Calculated properties

As_Ge substitutional impurity at the TiGe2(010)∥Ge(001) interface, 1.24×10¹⁴/cm² by r2SCAN meta-GGA (remark: the contact is strongly strained; the reference site may not be converged; an idealized interface; this method failed its lab check) → segregation energy from bulk Ge -1.22 eV, bulk-to-interface segregation energy ΔE_seg (TiGe2 bulk reference) -0.28 eV, ΔE for impurity transfer (bulk Ge → bulk TiGe2) -0.94 eV
Al(001) contact on Ge(001) with interfacial Ge replaced by C, 1.55×10¹⁴/cm² by HSE06 hybrid DFT (remark: another sort of site lies lower; an idealized interface; the same calculation in r2SCAN failed its lab check) → segregation energy from bulk Ge -1.03 eV, change in electron barrier height upon doping 0.17 eV
Te-for-Ge/Si substitution at the PtSi(110)/Si0.5Ge0.5(111) heterointerface, 1.25×10¹⁴/cm² by r2SCAN meta-GGA (remark: a nearly equal site gives another shift; the reference site may not be converged; a lone dopant may differ; an idealized interface; this method failed its lab check) → bulk-to-interface segregation energy ΔE_seg (Si0.5Ge0.5 bulk reference) -1.85 eV, bulk-to-interface segregation energy ΔE_seg (PtSi bulk reference) -2.45 eV, site-energy difference ΔE (PtSi interior − Si0.5Ge0.5 interior) 0.60 eV
zinc incorporated on aluminum, gallium or indium sites at the interface between In0.5Al0.5As and the In0.5Ga0.5As(001) substrate, 1.44×10¹⁴/cm² by HSE06 hybrid DFT → bulk-to-interface segregation energy ΔE_seg (In0.5Ga0.5As bulk reference) 0.03 eV, bulk-to-interface segregation energy ΔE_seg (In0.5Al0.5As bulk reference) -0.14 eV, site-energy difference ΔE (In0.5Al0.5As interior − In0.5Ga0.5As interior) 0.17 eV